Simulation summary

According to r²SCAN, ScPt9Al2 (P4/mmm) has a formation energy per atom of -0.85 eV atom⁻¹.

According to r²SCAN+rVV10, BaCdP (C2/m) has a formation energy per atom of -0.88 eV atom⁻¹.

At the MACE-MPA-0 (machine-learned potential) level, Sc4LaBi3O12 (P1) shows a formation energy per atom of -2.80 eV atom⁻¹.

According to r²SCAN+rVV10, InGaS (P4/nmm) has a formation energy per atom of -0.34 eV atom⁻¹.

At the GGA-PBEsol level, HfTi₂Au₉ (P3̄m1) shows a formation energy per atom of -0.16 eV atom⁻¹.

According to r²SCAN+rVV10, TlLaI (R3̄m) has a formation energy per atom of -1.12 eV atom⁻¹.

According to B3LYP, wurtz-kesterite Li₂ZnSnSe₄ has a formation energy per atom of -0.99 eV atom⁻¹.

At the r²SCAN, corrected for spin-orbit coupling level, HgSO₄ (mercuric sulfate) (Pmn2₁) shows a formation energy per atom of -1.13 eV atom⁻¹. In the lab, it shows a formation enthalpy of -704.17 kJ/mol, or -1.2164 eV/atom (298 K).

At the GGA-PBEsol level, Y₃Zn₂Ga (P4/mmm) shows a formation energy per atom of -0.46 eV atom⁻¹.

According to r²SCAN+rVV10, CdSiAs₂ (cadmium silicon arsenide) (P4̄m2) has a formation energy per atom of -0.09 eV atom⁻¹. In experiments on CdSiAs2 (I-42d), the formation enthalpy is -74.5 kJ/mol, or -0.193 eV/atom.

According to r²SCAN+rVV10, melilite-type Sr₂ZnGe₂OS₆ has a formation energy per atom of -1.46 eV atom⁻¹.

According to r²SCAN+U, LaGdCuO4 (Pbcm) has a formation energy per atom of -2.94 eV atom⁻¹.